* BiIn₂Ni₆Sb (Pmm2): DFT-r2SCAN volume of the unit cell (10 atoms) 158.2 Å³
* In₃S₅SeY₃ (Cm): DFT-r2SCAN (remark: doubtful: this method may have relaxed the cell to another structure than the given one) volume of the unit cell (Z = 2) 662.7 Å³
* LaN₂SeTa (P4mm): DFT-PBEsol volume of the unit cell 92.73 Å³, number of formula units Z 1
* ZrAl3-type InPd₃ (I4/mmm): DFT-HSE06 volume of the unit cell 256.2 Å³, number of formula units Z 4